Calculated properties

Fe12Si5 (space group R32) | r2SCAN meta-GGA | cell volume V (hexagonal axes, 51 atoms) 595.7 Å³
Ni4AgCu (space group #38) | PET-OMat-S (machine-learned potential) | volume of the unit cell 145.3 Å³ | number of atoms in the cell 12
Pb2SeTe (space group R-3m) | GGA-PBEsol | volume of the unit cell (hexagonal axes) 368.9 Å³ | number of formula units Z 3
Pb2ZrTiO6 (lead zirconate titanate 50/50) (space group #25) | GGA-PBE | volume of the conventional unit cell 143.4 Å³ | number of atoms in the cell 10
SnO2 (stannic oxide) (space group #152) | GGA-PBEsol | unit cell volume 148.1 Å³ | number of atoms in the cell 9
lonsdaleite (C) (space group P63/mmc) | SevenNet-l3i5 (machine-learned potential) | unit cell volume (4 atoms) 22.87 Å³
Mg3HgO4 (space group #187) | BEEF-vdW | cell volume V 108.9 Å³ | number of atoms in the cell 8
AlGa4NP4 (space group #8) | GFN1-xTB (tight binding) | unit-cell volume (20 atoms) 404.3 Å³ | volume per atom 20.21 Å³
HfZr4In (space group Cmmm) | GGA-PBEsol | unit cell volume 260.8 Å³ | number of formula units Z 2
CsCoFeO4 (space group P31c) | r2SCAN meta-GGA | cell volume V (14 atoms) 252.7 Å³
TaW2Cr (space group #44) | optPBE-vdW | unit cell volume (Z = 2) 125.2 Å³
Sc2InGaN4 (space group Ima2) | HSE06 hybrid DFT | unit cell volume (32 atoms) 445.1 Å³
LaRuIrB2 (space group #119) | vdW-DF | conventional cell volume (Z = 2) 165.0 Å³
CaZnGe (space group #189) | SevenNet-l3i5 (machine-learned potential) | cell volume (Z = 3) 188.7 Å³
TaO2 (tantalum(IV) oxide) (space group #205) | DFT-LDA | unit cell volume 124.5 Å³ | number of formula units Z 4
alpha-calcium silicon nitride | B3LYP | unit cell volume (Z = 16) 788.5 Å³